PdCuAuZn (F-43m, cubic) by r²SCAN -> interband ε2 (0.5 eV) 23, interband ε2 (0.75 eV) 6.8, interband ε2 (1 eV) 3.4, interband ε2 (1.25 eV) 2.4, interband ε2 (1.5 eV) 2.7, interband ε2 (2 eV) 7.9
RbGdMgTe3 (Cmcm, orthorhombic) by r²SCAN+rVV10 -> calculated band gap 1.97 eV
ScWN3 (R3c, rhombohedral), N self-interstitial (N_i), μi fixed by the host's decomposition phases by r²SCAN with HSE06 band edges (remark: further charges may be stable) -> formation energy with Fermi level at valence band top (charge +5) -5.46 eV, formation energy with Fermi level at valence band top (charge +4) -3.35 eV, formation energy with Fermi level at valence band top (charge +3) -1.93 eV, formation energy with Fermi level at valence band top (charge +1) 1.22 eV, formation energy with Fermi level at valence band top (charge 0) 3.04 eV
FePtNi4 (Cmmm, orthorhombic), +4.5% biaxial (100) strain at constant perpendicular cell length by SevenNet-0 (machine-learned potential) -> energy relative to the unstrained cell 55.15 meV/atom, mean in-plane stress, positive in tension 15.58 GPa
TlInMo2O8 (Pnma, orthorhombic) by r²SCAN shifted to the HSE06 gap -> onset of direct absorption at 1 per μm 5.01 eV, calculated onset above band gap 0.13 eV, onset of direct absorption at 10 per μm 5.36 eV, direct absorption at 589 nm 0.00 per μm, efficiency of an ideal solar cell 0.5 μm thick by direct absorption 0.0 %
BaPr2Sc2O7 (P4_2/mnm, tetragonal), T/K = 600 by r²SCAN -> cubic forces at classical thermal displacements percent of harmonic 20, four phonon percent of heat carrying phonons scattering 9, tunnelling percent of conductivity 35
Ba2PN3 (Cmcm, orthorhombic) by HSE06 -> calculated band gap 2.61 eV
GdNbO4 (P2/c), at 600 K by r²SCAN -> lattice thermal conductivity (a) 3.5 W/(m K), lattice thermal conductivity (b) 3.0 W/(m K), lattice thermal conductivity (c) 3.7 W/(m K)